We ran DFT (PBEsol) on PdRh3 [I4/mmm, No. 139] and found that its unit cell volume (Z = 2) is 110.0 Å³ and its volume per atom is 13.75 Å³. We ran DFT (r2SCAN) on RuNb3C2N2 [P3m1] and found that its unit-cell volume (8 atoms) is 87.52 Å³ and its volume per atom is 10.94 Å³. When RuK2F6 [P-3m1, No. 164] is calculated with DFT (r2SCAN), the unit-cell volume (Z = 1) is 130.4 Å³ and the volume per atom is 14.48 Å³. We ran rev-vdW-DF2 on Au3I2Cl [Cmme, No. 67] and found that its cell volume (24 atoms) is 715.4 Å³ and its volume per atom is 29.81 Å³. When Al2LuLaO6 [P4/mmm, No. 123] is calculated with PET-OMat-S (machine-learned potential), the conventional cell volume is 105.0 Å³ and the number of atoms in the cell is 10. We ran DFT (r2SCAN) on Pr6SiN4 [Cmcm] and found that its unit cell volume is 909.0 Å³ and its number of formula units Z is 4. We ran PET-MAD-S 1.6 (machine-learned potential) on Ga5InP3As3 [P3m1, No. 156] and found that its conventional cell volume is 268.8 Å³ and its number of atoms in the cell is 12. When Sn7Ni3Cs2 [P6/mmm, No. 191] is calculated with DFT (r2SCAN), the cell volume is 372.0 Å³, the number of formula units Z is 1 and the volume per atom is 31.00 Å³. When Al3ZnAu4Y2 [P-4m2, No. 115] is calculated with DFT (r2SCAN), the volume of the conventional unit cell is 194.5 Å³, the number of atoms in the cell is 10 and the volume per atom is 19.45 Å³. We ran DFT (r2SCAN) on Sn2InTe3 [P-3m1, No. 164] and found that its unit cell volume (Z = 1) is 189.0 Å³. We ran PET-OMAD-S (machine-learned potential) on Ag2LiGe [Fm-3m, No. 225] and found that its volume of the conventional unit cell (Z = 4) is 249.4 Å³ and its volume per atom is 15.59 Å³. When ReNbSi [P-62m, No. 189] is calculated with DFT (PBE), the unit cell volume is 135.4 Å³ and the number of formula units Z is 3. We ran r2SCAN+rVV10 on BiInHfSe [P3m1, No. 156] and found that its unit cell volume (4 atoms) is 105.3 Å³. We ran DFT (r2SCAN) on CoCuSn4 [P4/mmm] and found that its cell volume V is 123.1 Å³ and its number of formula units Z is 1. We ran DFT (PBEsol) on Ni2CaSi2 [I4/mmm, No. 139] and found that its volume of the unit cell is 149.3 Å³, its number of formula units Z is 2 and its volume per atom is 14.93 Å³. When PuCaRa2O6 [C2/m, No. 12] is calculated with r2SCAN+U, the unit-cell volume is 333.4 Å³ and the number of atoms in the cell is 20. We ran SevenNet-l3i5 (machine-learned potential) on GaNiY2 [P4/mmm, No. 123] and found that its unit-cell volume (4 atoms) is 85.08 Å³. We ran MACE-MPA-0 (machine-learned potential) on Ti2NbTa3C6 [C2, No. 5] and found that its unit cell volume (24 atoms) is 261.2 Å³. When Zn3CdO4 [P3m1, No. 156] is calculated with AM05, the volume of the unit cell is 101.9 Å³ and the number of formula units Z is 1. When CuAl3 [R-3m] is calculated with DFT (PBEsol), the unit cell volume (hexagonal axes) is 177.5 Å³, the number of atoms in the cell is 12 and the volume per atom is 14.79 Å³. We ran r2SCAN+rVV10 on PtAu2 [Cmcm] and found that its volume of the conventional unit cell (24 atoms) is 398.9 Å³ and its volume per atom is 16.62 Å³. When InGeTe3 [R-3, No. 148] is calculated with optB86b-vdW, the volume of the conventional unit cell (hexagonal axes) is 951.3 Å³, the number of formula units Z is 6 and the volume per atom is 31.71 Å³. When Fe2Sr3O7 [Cmcm, No. 63] is calculated with DFT (r2SCAN), the volume of the unit cell (48 atoms) is 589.4 Å³ and the volume per atom is 12.28 Å³. When OsW2N [P-6m2, No. 187] is calculated with DFT (PBEsol), the cell volume V is 49.68 Å³ and the number of formula units Z is 1. We ran hybrid DFT (HSE06) on Sn3Pt3LaBa2 [R32, No. 155] and found that its volume of the conventional unit cell (hexagonal axes, Z = 3) is 749.4 Å³. We ran PET-MAD-S 1.6 (machine-learned potential) on CaCdSn2 [Amm2] and found that its cell volume V (8 atoms) is 225.1 Å³. We ran DFT (r2SCAN) on Cr2YbSi2 [I4/mmm, No. 139] and found that its unit cell volume is 156.2 Å³ and its number of formula units Z is 2. When CoK2Cl6 [Fm-3m, No. 225] is calculated with DFT (PBE), the conventional cell volume is 936.4 Å³ and the number of formula units Z is 4. When GaAl2N3 [I-4m2] is calculated with PBEsol+D3(BJ), the cell volume is 128.1 Å³ and the number of formula units Z is 2. When Al3Pt12Mo [P4/mmm, No. 123] is calculated with DFT (r2SCAN), the unit cell volume is 238.2 Å³ and the number of formula units Z is 1. When Mn13Y10C18 [I-43m, No. 217] is calculated with DFT (r2SCAN), the volume of the conventional unit cell (82 atoms) is 1052 Å³. We ran PET-OMat-S (machine-learned potential) on Al3In2As3Sb2 [Imm2, No. 44] and found that its conventional cell volume is 567.6 Å³ and its number of formula units Z is 2.